Calculated properties

Task: estimate the r²SCAN+U result for cubic GeV2O4 (Fd-3m).
Answer: formation energy from the elements -2.13 eV per atom

Q: What does GW (G0W0@r²SCAN) give for trigonal NiGa2S4 (P-3m1)?
A: The quasiparticle renormalization factor Z at the VBM is 0.74 and the spectral weight of the quasiparticle peak at the CBM is 0.79.

Q: What does rigid-ion Morse (force field) give for rhombohedral Zn2TiGeO6 (R3)?
A: The frequency of the lowest Γ-point optical mode (negative values denote imaginary frequencies) is 143.1 cm⁻¹.

Q: What does a dielectric-dependent hybrid + SOC give for the lanthanum scandate/lead titanate interface on KNbO3(001)?
A: The VBO (LaScO3 − PbTiO3) is -1.094 eV, the computed energy gap of LaScO3 is 6.197 eV and the computed energy gap of PbTiO3 is 2.359 eV.

Task: estimate the HSE06 result for Ba2CrF6 (P21/c).
Answer: computed VBM–CBM gap 4.44 eV

Q: What does r²SCAN+rVV10 give for monoclinic ordered Ge0.5Si0.5Se (P21/m)?
A: The energy above the lowest-energy combination of other phases is 108 meV/atom and the cohesion energy is 3.84 eV per atom.

Q: What does r2SCAN give for Ru2FeSi (Fm-3m)?
A: The log-log slope of magnetic moment versus volume is 0.31 and the K is 269 GPa.

Q: What does r2SCAN give for tetragonal Sc3Ni2Cu (P4/mmm) (remark: metallic, and in good metals electrons carry most of the heat)?
A: The κel at 300 K from the Wiedemann–Franz relation is 55 W/(m·K), the Pugh ratio (K/G) is 2.46, the longitudinal wave velocity is 5.56 km s⁻¹, the vt is 2.85 km s⁻¹, the average sound velocity is 3.20 km s⁻¹, the θ_Debye is 378 K and the κph,min is 0.99 W/(m·K).

Q: What does r²SCAN+rVV10 give for hexagonal In12Sn2Bi7 (P-6)?
A: The product of resistivity and electron mean free path along the least favourable axis is 29.9 ×10⁻¹⁶ Ω m².

Task: estimate the r2SCAN result for monoclinic La3Ga (P21/m).
Answer: Ga-site Vzz -4.10 ×10²¹ V/m², Ga quadrupolar asymmetry parameter ηQ 0.49, abs(CQ) for Ga 17.0 MHz and maximum gallium nuclear quadrupole resonance (NQR) frequency 8.81 MHz

Q: What does MS2 give for tetragonal SrPd2SnP (I4mm) ((001) in-plane biaxial strain of -1.2%)?
A: The N(E) within ~0.2 eV of EF is 0.462 states/eV per atom.

Q: What does r²SCAN + SOC give for orthorhombic Cs2AsH (Cmcm)?
A: The r2SCAN+SOC band gap is 1.20 eV.

Q: What does HSE06 give for tetragonal TiPtAl2 (P4/mmm) (at the lattice parameters of TiNiAl2)?
A: The computed VBM–CBM gap is 0.00 eV.

Task: estimate the r²SCAN+U result for monoclinic SrFeO3 (C2/m).
Answer: splitting between the top valence band and the next same-spin band 0.21 eV

Task: estimate the r²SCAN+rVV10 shifted to the HSE06 gap result for triclinic C14H12N2O5 (P-1).
Answer: energy at which direct absorption first reaches 1 per micrometre 3.13 eV, computed absorption onset relative to the band gap 0.02 eV, energy at which direct absorption first reaches 10 per micrometre 3.16 eV, direct absorption coefficient at 589 nm 0.00 per μm and photovoltaic efficiency limit of a 0.5 μm film from direct optical transitions 3.2 %

Task: estimate the PBEsol+DMFT result for tetragonal Ti2Mn2Co2AlGe (P-4m2) (at the lattice parameters of Ti2Mn2Ir2AlGe).
Answer: largest persistent d-electron local moment in the paramagnet 0.933 μB, max. d-shell μ_inst 2.050 μB and mass enhancement factor 1.687